First-principles data

| Compound | Theory | Remark | AF thermal conductivity at 600 K [W m⁻¹ K⁻¹] |
|---|---|---|---|
| amorphous Si$_{0.87}$N$_{0.13}$:H (23 at.% H, ρ = 2.330 g/cm³) | r2SCAN+rVV10 | a learned potential made the glass; this method failed its lab check; its conductivities tend to be low | 0.699 |
| amorphous Sn-Si-Al-O (cation ratio Sn:Si:Al = 56:30:14) | r2SCAN+rVV10 | a learned potential made the glass; this method failed its lab check; its conductivities tend to be low | 0.789 |